Calculated properties

crystal & space group & case & method & remark & thermopower at 300 K for a doping level of 1e+18 cm⁻³ [μV K⁻¹] & thermopower at 300 K for a doping level of 1e+19 cm⁻³ [μV K⁻¹] & thermopower at 300 K for a doping level of 1e+20 cm⁻³ [μV K⁻¹] & thermopower at 300 K for a doping level of 1e+21 cm⁻³ [μV K⁻¹] \\
\hline
monoclinic ordered GeTe₀.₇₅S₀.₂₅ & P2/c & negative charge carriers (e⁻) & r2SCAN + spin-orbit coupling & The undoped crystal's own electrons and holes change the coefficient by 10 μV/K or more up to 10¹⁹ per cm³ at 600 K and up to 10²⁰ at 900 K, and the second set's often at heavier doping and lower temperature too. Those values, of which some even have their sign reversed, hang on the gap, and on giving electrons and holes the same relaxation time. r2SCAN usually makes a gap too narrow. HSE06 gives these bands a gap of 0.65 eV & -472 & -289 & -143 & -64 \\
monoclinic IrSiS & P2₁/c & negative charge carriers (e⁻) & HSE06 + spin-orbit coupling & - & -628 & -430 & -238 & -78 \\